We ran PBEsol with the coupling to phonons on L12 PdAu3 and found that its electronic specific heat coefficient γ is 3.48 mJ/(mol K²).